Simulation summary

[r²SCAN] FrIF6 (R-3): unit cell volume (hexagonal axes, 24 atoms) = 477.4 Å³
[PBE+D3(BJ)] Cd4TeSe3 (P-43m): unit cell volume = 243.6 Å³, number of formula units Z = 1, volume per atom = 30.45 Å³